Simulation summary

Compound, Symmetry, Method, Remark, Result
CaPtPd2, "P4/mmm, no. 123", r2SCAN, -, unit cell volume (Z = 1) 67.96 Å³
HfWO4, "Cmmm, no. 65", MACE-MPA-0 (machine-learned potential), doubtful: it relaxed to a cell whose proportions differ from the given one's by over 8%, unit cell volume 152.1 Å³; number of formula units Z 2; volume per atom 12.67 Å³
Al4P3As, R3m, PBE, -, unit cell volume (hexagonal axes) 516.1 Å³; number of atoms in the cell 24; volume per atom 21.50 Å³
RbMnO2, "C2/c, no. 15", r²SCAN+U, -, unit cell volume 345.0 Å³; number of formula units Z 4
CsCl-type RhAl, -, rVV10, -, unit cell volume 27.50 Å³; number of formula units Z 1; volume per atom 13.75 Å³
InAl3S4, "P6_3mc, no. 186", r²SCAN+D3(BJ), -, unit cell volume 364.1 Å³; number of formula units Z 2
KScTi2O6, "Pmm2, no. 25", SevenNet-l3i5 (machine-learned potential), -, unit cell volume 128.8 Å³; number of formula units Z 1
HfNb3Co8Al4, "Pm-3m, no. 221", MACE-MPA-0 (machine-learned potential), -, unit cell volume 210.5 Å³; number of atoms in the cell 16
Al4TeSe2S, Pm, r²SCAN+D3(BJ), -, unit cell volume 208.0 Å³; number of formula units Z 1; volume per atom 26.00 Å³
MgZrRhCu, "F-43m, no. 216", r2SCAN, -, unit cell volume (Z = 4) 260.2 Å³
Cs2CuAlCl6, "I-42m, no. 121", r²SCAN+rVV10, -, unit cell volume 694.6 Å³; number of formula units Z 2
Ge3Si2C3, P3m1, PET-OMat-S (machine-learned potential), -, unit cell volume 110.4 Å³; number of formula units Z 1